Computed values

| formula | space group | case | theory | remark | result |
|---|---|---|---|---|---|
| Ag2HgSiTeSe3 | Cm | electrons | HSE06+SOC | - | Seebeck coefficient α for a doping density of 1e+18/cm³ at 600 K -333 μV K⁻¹; Seebeck coefficient α for a doping density of 1e+19/cm³ at 600 K -155 μV K⁻¹; Seebeck coefficient α for a doping density of 1e+20/cm³ at 600 K -76 μV K⁻¹ |
| Tl2TeCl6 | No. 225 | holes in the valence band | HSE06+SOC | - | Seebeck coefficient α for a doping density of 1e+18/cm³ at 600 K 774 μV K⁻¹; Seebeck coefficient α for a doping density of 1e+19/cm³ at 600 K 575 μV K⁻¹; Seebeck coefficient α for a doping density of 1e+20/cm³ at 600 K 376 μV K⁻¹; Seebeck coefficient α for a doping density of 1e+21/cm³ at 600 K 173 μV K⁻¹ |
| Sb2Se3 | No. 11 | holes in the valence band | HSE06+SOC | - | Seebeck coefficient α for a doping density of 1e+18/cm³ at 600 K 398 μV K⁻¹; Seebeck coefficient α for a doping density of 1e+19/cm³ at 600 K 243 μV K⁻¹; Seebeck coefficient α for a doping density of 1e+20/cm³ at 600 K 85 μV K⁻¹; Seebeck coefficient α for a doping density of 1e+21/cm³ at 600 K 63 μV K⁻¹ |
| Zr3Ni2Pd2Sb4 | Pm | holes | HSE06+SOC | - | Seebeck coefficient α for a doping density of 1e+18/cm³ at 600 K -20 μV K⁻¹; Seebeck coefficient α for a doping density of 1e+19/cm³ at 600 K -20 μV K⁻¹; Seebeck coefficient α for a doping density of 1e+20/cm³ at 600 K -18 μV K⁻¹; Seebeck coefficient α for a doping density of 1e+21/cm³ at 600 K 5 μV K⁻¹ |
| CaSc2O4 | Cmcm | electrons | HSE06+SOC | - | Seebeck coefficient α for a doping density of 1e+18/cm³ at 600 K -573 μV K⁻¹; Seebeck coefficient α for a doping density of 1e+19/cm³ at 600 K -376 μV K⁻¹; Seebeck coefficient α for a doping density of 1e+20/cm³ at 600 K -188 μV K⁻¹; Seebeck coefficient α for a doping density of 1e+21/cm³ at 600 K -60 μV K⁻¹ |
| La2H5 | No. 141 | negative charge carriers (e⁻) | HSE06+SOC | - | Seebeck coefficient α for a doping density of 1e+18/cm³ at 600 K -7 μV K⁻¹; Seebeck coefficient α for a doping density of 1e+19/cm³ at 600 K -7 μV K⁻¹; Seebeck coefficient α for a doping density of 1e+20/cm³ at 600 K -8 μV K⁻¹; Seebeck coefficient α for a doping density of 1e+21/cm³ at 600 K -12 μV K⁻¹ |
| MgGaRhO4 | Imma | holes | HSE06+SOC | - | Seebeck coefficient α for a doping density of 1e+18/cm³ at 600 K 664 μV K⁻¹; Seebeck coefficient α for a doping density of 1e+19/cm³ at 600 K 466 μV K⁻¹; Seebeck coefficient α for a doping density of 1e+20/cm³ at 600 K 271 μV K⁻¹; Seebeck coefficient α for a doping density of 1e+21/cm³ at 600 K 107 μV K⁻¹ |
| Sr5Si3 | No. 140 | negative charge carriers (e⁻) | HSE06+SOC | - | Seebeck coefficient α for a doping density of 1e+18/cm³ at 600 K 23 μV K⁻¹; Seebeck coefficient α for a doping density of 1e+19/cm³ at 600 K 22 μV K⁻¹; Seebeck coefficient α for a doping density of 1e+20/cm³ at 600 K 1 μV K⁻¹; Seebeck coefficient α for a doping density of 1e+21/cm³ at 600 K -49 μV K⁻¹ |
| Bi2Te3 | No. 164 | holes in the valence band | HSE06+SOC | - | Seebeck coefficient α for a doping density of 1e+18/cm³ at 600 K -45 μV K⁻¹; Seebeck coefficient α for a doping density of 1e+19/cm³ at 600 K 32 μV K⁻¹; Seebeck coefficient α for a doping density of 1e+20/cm³ at 600 K 166 μV K⁻¹; Seebeck coefficient α for a doping density of 1e+21/cm³ at 600 K 85 μV K⁻¹ |
| MgB2C2 | No. 58 | negative charge carriers (e⁻) | HSE06+SOC | - | Seebeck coefficient α for a doping density of 1e+18/cm³ at 600 K -676 μV K⁻¹; Seebeck coefficient α for a doping density of 1e+19/cm³ at 600 K -478 μV K⁻¹; Seebeck coefficient α for a doping density of 1e+20/cm³ at 600 K -286 μV K⁻¹; Seebeck coefficient α for a doping density of 1e+21/cm³ at 600 K -136 μV K⁻¹ |
| Ba3Te4O11 | P-1 | holes | r²SCAN+SOC | The holes are so heavy that they may hop rather than move in bands, which the calculation assumes | Seebeck coefficient α for a doping density of 1e+18/cm³ at 600 K 754 μV K⁻¹; Seebeck coefficient α for a doping density of 1e+19/cm³ at 600 K 556 μV K⁻¹; Seebeck coefficient α for a doping density of 1e+20/cm³ at 600 K 357 μV K⁻¹; Seebeck coefficient α for a doping density of 1e+21/cm³ at 600 K 154 μV K⁻¹ |
| Cd2SeS | I-42d | electrons | r²SCAN+SOC | - | Seebeck coefficient α for a doping density of 1e+18/cm³ at 600 K -324 μV K⁻¹; Seebeck coefficient α for a doping density of 1e+19/cm³ at 600 K -147 μV K⁻¹; Seebeck coefficient α for a doping density of 1e+20/cm³ at 600 K -46 μV K⁻¹ |
| InBr3 | No. 12 | negative charge carriers (e⁻) | r²SCAN+SOC | - | Seebeck coefficient α for a doping density of 1e+18/cm³ at 600 K -623 μV K⁻¹; Seebeck coefficient α for a doping density of 1e+19/cm³ at 600 K -427 μV K⁻¹; Seebeck coefficient α for a doping density of 1e+20/cm³ at 600 K -248 μV K⁻¹; Seebeck coefficient α for a doping density of 1e+21/cm³ at 600 K -97 μV K⁻¹ |
| Bi3W2SbO12 | P1 | electrons | HSE06+SOC | - | Seebeck coefficient α for a doping density of 1e+18/cm³ at 600 K -610 μV K⁻¹; Seebeck coefficient α for a doping density of 1e+19/cm³ at 600 K -413 μV K⁻¹; Seebeck coefficient α for a doping density of 1e+20/cm³ at 600 K -220 μV K⁻¹; Seebeck coefficient α for a doping density of 1e+21/cm³ at 600 K -66 μV K⁻¹ |
| KY2CuS4 | No. 63 | negative charge carriers (e⁻) | HSE06+SOC | - | Seebeck coefficient α for a doping density of 1e+18/cm³ at 600 K -566 μV K⁻¹; Seebeck coefficient α for a doping density of 1e+19/cm³ at 600 K -369 μV K⁻¹; Seebeck coefficient α for a doping density of 1e+20/cm³ at 600 K -184 μV K⁻¹; Seebeck coefficient α for a doping density of 1e+21/cm³ at 600 K -46 μV K⁻¹ |
| stannite Cu2HgGeS4 | I-42m | electrons | r²SCAN+SOC | The undoped crystal's own electrons and holes change the coefficient by 10 μV/K or more up to 10¹⁸ per cm³ at 600 K and up to 10¹⁹ at 900 K, and the second set's often at heavier doping and lower temperature too. Those values hang on the gap, and on giving electrons and holes the same relaxation time. r2SCAN usually makes a gap too narrow. HSE06 gives these bands a gap of 1.09 eV | Seebeck coefficient α for a doping density of 1e+18/cm³ at 600 K -206 μV K⁻¹; Seebeck coefficient α for a doping density of 1e+19/cm³ at 600 K -136 μV K⁻¹; Seebeck coefficient α for a doping density of 1e+20/cm³ at 600 K -71 μV K⁻¹ |
| AgBiMo2O8 | No. 82 | negative charge carriers (e⁻) | HSE06+SOC | - | Seebeck coefficient α for a doping density of 1e+18/cm³ at 600 K -696 μV K⁻¹; Seebeck coefficient α for a doping density of 1e+19/cm³ at 600 K -498 μV K⁻¹; Seebeck coefficient α for a doping density of 1e+20/cm³ at 600 K -303 μV K⁻¹; Seebeck coefficient α for a doping density of 1e+21/cm³ at 600 K -128 μV K⁻¹ |
| YBiO4 | P2/c | electrons | HSE06+SOC | - | Seebeck coefficient α for a doping density of 1e+18/cm³ at 600 K -475 μV K⁻¹; Seebeck coefficient α for a doping density of 1e+19/cm³ at 600 K -281 μV K⁻¹; Seebeck coefficient α for a doping density of 1e+20/cm³ at 600 K -113 μV K⁻¹ |
| HoIrSi3 | I4mm | electrons | DFT-HSE06 | - | Seebeck coefficient α for a doping density of 1e+18/cm³ at 600 K 3 μV K⁻¹; Seebeck coefficient α for a doping density of 1e+19/cm³ at 600 K 3 μV K⁻¹; Seebeck coefficient α for a doping density of 1e+20/cm³ at 600 K 3 μV K⁻¹; Seebeck coefficient α for a doping density of 1e+21/cm³ at 600 K 3 μV K⁻¹ |
| LaBiO4 | No. 15 | negative charge carriers (e⁻) | r²SCAN+SOC | - | Seebeck coefficient α for a doping density of 1e+18/cm³ at 600 K -484 μV K⁻¹; Seebeck coefficient α for a doping density of 1e+19/cm³ at 600 K -289 μV K⁻¹; Seebeck coefficient α for a doping density of 1e+20/cm³ at 600 K -121 μV K⁻¹ |
| Ca3WO6 | No. 12 | holes in the valence band | HSE06+SOC | The holes are so heavy that they may hop rather than move in bands, which the calculation assumes | Seebeck coefficient α for a doping density of 1e+18/cm³ at 600 K 857 μV K⁻¹; Seebeck coefficient α for a doping density of 1e+19/cm³ at 600 K 659 μV K⁻¹; Seebeck coefficient α for a doping density of 1e+20/cm³ at 600 K 460 μV K⁻¹; Seebeck coefficient α for a doping density of 1e+21/cm³ at 600 K 261 μV K⁻¹ |
| SbTe | No. 164 | holes in the valence band | HSE06+SOC | - | Seebeck coefficient α for a doping density of 1e+18/cm³ at 600 K 62 μV K⁻¹; Seebeck coefficient α for a doping density of 1e+19/cm³ at 600 K 72 μV K⁻¹; Seebeck coefficient α for a doping density of 1e+20/cm³ at 600 K 86 μV K⁻¹ |
| SnC2O4 | No. 15 | negative charge carriers (e⁻) | r²SCAN+SOC | The electrons are so heavy that they may hop rather than move in bands, which the calculation assumes | Seebeck coefficient α for a doping density of 1e+18/cm³ at 600 K -802 μV K⁻¹; Seebeck coefficient α for a doping density of 1e+19/cm³ at 600 K -604 μV K⁻¹; Seebeck coefficient α for a doping density of 1e+20/cm³ at 600 K -406 μV K⁻¹; Seebeck coefficient α for a doping density of 1e+21/cm³ at 600 K -208 μV K⁻¹ |
| PtGeSe4 | No. 12 | negative charge carriers (e⁻) | r²SCAN+SOC | The undoped crystal's own electrons and holes change the coefficient by 10 μV/K or more up to 10¹⁸ per cm³ at 600 K and up to 10¹⁹ at 900 K, and the second set's often at heavier doping and lower temperature too. Those values, of which some even have their sign reversed, hang on the gap, and on giving electrons and holes the same relaxation time. r2SCAN usually makes a gap too narrow. HSE06 gives these bands a gap of 0.94 eV | Seebeck coefficient α for a doping density of 1e+18/cm³ at 600 K -630 μV K⁻¹; Seebeck coefficient α for a doping density of 1e+19/cm³ at 600 K -527 μV K⁻¹; Seebeck coefficient α for a doping density of 1e+20/cm³ at 600 K -332 μV K⁻¹; Seebeck coefficient α for a doping density of 1e+21/cm³ at 600 K -153 μV K⁻¹ |